First-principles data

According to DFT (r2SCAN), BiCl₃O₃Sr₃ (Pnma) has an average volume per atom of 22.4 Å3/atom. At the DFT (r2SCAN) level, Co3Ni (Cmmm) shows a theoretical bandgap energy of 0.00 eV. At the DFT (PBEsol) level, a (0 0 1)-oriented surface of alpha-Cl₂Pb (10.0 Å film) shows a surface EA of 4.38 eV. According to DFT (r2SCAN), Ba₂Mn₂O₅ (C2) has a density ρ of 5.97 g/cc, a decomposition energy (negative if stable) of 15 meV per atom and an energy of cohesion of 5.32 eV per atom.